[r²SCAN] BaMg2AgIn in I4mm: bulk resistivity × MFP, c direction = 18.88 10⁻¹⁶ Ω m²
[r²SCAN] MgBa5 in P4/mmm: bulk resistivity × MFP, c direction = 63.51 10⁻¹⁶ Ω m²
[r²SCAN] SrAg2Si2 in I4/mmm: bulk resistivity × MFP, c direction = 12.48 10⁻¹⁶ Ω m²
[r²SCAN] Al2TiSi2 in P-3m1, in the unit cell of ScAl2Si2: bulk resistivity × MFP, c direction = 42.77 10⁻¹⁶ Ω m²
[PBEsol] Ir2BaP2 in I4/mmm, in the unit cell of BaIr2As2: bulk resistivity × MFP, c direction = 15.13 10⁻¹⁶ Ω m²